Calculated properties

According to r²SCAN+rVV10, R-3m Bi(0001) on I4/mcm TlSe(100) (remark: this method failed a lab check: work of separation) has a work of separation of 0.34 J/m².
According to r²SCAN+rVV10, cubic GaP(111)B deposited on trigonal Tm2O2S(0001) has a work of separation of 1.03 J/m², a shortest distance across of 1.85 Å and an interface dipole of 0.43 eV.
At the r²SCAN+rVV10 level, orthorhombic PtGe2(110) deposited on monoclinic MgWO4(110) (remark: this method failed a lab check: work of separation) shows a work of separation of 0.582 J/m².
According to r²SCAN+rVV10, rhombohedral MoS2(0001) deposited on cubic Si(110), lattice match 3 has a work of separation of 0.212 J/m², a shortest distance across of 2.48 Å and an interface dipole of 0.0450 eV.
At the r²SCAN+rVV10 level, Td-WTe2(001) deposited on face-centered cubic Ag(110), lattice match 2 shows a work of separation of 0.866 J/m², a shortest distance across of 2.76 Å and a contact potential of 0.296 eV.
At the r²SCAN+rVV10 level, orthorhombic MoO3(100) deposited on cubic PoO2(110) shows a work of separation of 0.28 J/m², a shortest distance across of 2.88 Å and an interface dipole of 1.35 eV.
According to r²SCAN+rVV10, monoclinic BaTi2O5(10-1) deposited on orthorhombic BaTiO3(010) has a work of separation of 2.04 J/m², a shortest distance across of 1.87 Å and an interface dipole of 0.24 eV.
At the r²SCAN+rVV10 level, orthorhombic Ba2ZnSb2(010) deposited on orthorhombic GeAsSe(001) shows a work of separation of 0.51 J/m², a shortest distance across of 3.38 Å and an interface dipole of -1.18 eV.
At the r²SCAN+rVV10 level, P6/mmm NbB2(10-11) on I-42d AgGaTe2(110) (remark: this method failed a lab check: work of separation) shows a work of separation of 1.01 J/m².
According to r²SCAN+rVV10, Fm-3m Xe(111) on Fm-3m KF(100) has a work of separation of 0.117 J/m², a shortest distance across of 3.86 Å and an interface dipole of 0.0107 eV.
According to r²SCAN+rVV10, monoclinic ZrO2(11-1) deposited on cubic Li2Te(110) has a work of separation of 0.608 J/m², a shortest distance across of 1.82 Å and an interface dipole of -0.194 eV.
At the r²SCAN+rVV10 level, cubic CoSi2(110) deposited on monoclinic ZnAs2(100) (remark: this method failed a lab check: work of separation) shows a work of separation of 1.25 J/m².